hexagonal boron nitride, C_N–V_B by HSE06 (remark: C_N–v_B(0) can rearrange into a lower defect; C_N–v_B can rearrange into a lower defect; v_B can rearrange into a lower defect) -> complex binding energy (isolated defects minus complex) for neutral pair from neutral constituents 2.38 eV
interface between Lu3Si5 and InAs(100) by r²SCAN -> specific interface energy γi 0.262 J m-2
As2CaMg2 (P-3m1), Al_Mg by HSE06 -> charge-state transition level (+1/0) referenced to the VBM 1.88 eV, charge-state transition level (+1/0) under the CBM 0.03 eV
BaCF2MnO3 (P6_3/m), ferromagnetic order by LDA (remark: doubtful: it includes the strain energy of another functional's geometry) -> formation energy per atom -2.60 eV/atom
BiKO2 (C2/c), mobile electrons by HSE06 + SOC -> maximum power factor divided by relaxation time at room temperature 3.8 ×10¹⁰ W/(m K² s), maximum power factor divided by relaxation time at 600 K 10 ×10¹⁰ W/(m K² s), maximum power factor divided by relaxation time at 900 K 18 ×10¹⁰ W/(m K² s)
AlAu2InO4 (R-3m), cell parameters taken from Au2AlGaO4 by r²SCAN -> K0 248 GPa
NaO2V (C2/m) by r²SCAN+U -> rms vibrational amplitude of Na in the a direction at 298 K 0.089 Å, root mean square displacement (RMSD) of Na along the crystallographic b axis at 298 K 0.089 Å, Na c-axis RMS displacement at 298 K 0.083 Å, rms vibrational amplitude of V in the a direction at 298 K 0.059 Å, root mean square displacement (RMSD) of V along the crystallographic b axis at 298 K 0.057 Å, V c-axis RMS displacement at 298 K 0.064 Å
ZnSn2O3 (Imm2) by HSE06 -> minimum vertical separation between the two lowest conduction bands near the CBM (HSE06, up to 5 eV) 0.89 eV, limited electron density-of-states effective mass (HSE06) 0.78 m_0